Formula  Symmetry  Method  Result
BiY₃Tl₄Se₈  R3̄m, no. 166  r2SCAN+rVV10  mean Bader atomic volume of thallium 30.5 Å3; mean Bader atomic volume of yttrium 15.4 Å3; mean Bader atomic volume of bismuth 23.3 Å3; mean Bader atomic volume of selenium 33.7 Å3
Ba4Zr3TiO12  I4mm  r2SCAN  mean Bader atomic volume of barium 22.0 Å3; mean Bader atomic volume of zirconium 9.8 Å3; mean Bader atomic volume of titanium 7.1 Å3; mean Bader atomic volume of oxygen 13.5 Å3